Simulation summary

HgZnO2 [R-3m], -2.4% biaxial strain in the (10-10) plane, other dimensions held by r2SCAN (remark: doubtful) -> mh* (harmonic average over directions) 1.214 m0
NaBaAgGeSe4 [I-4] by r2SCAN+rVV10 -> mh* (harmonic average over directions) 1.054 m0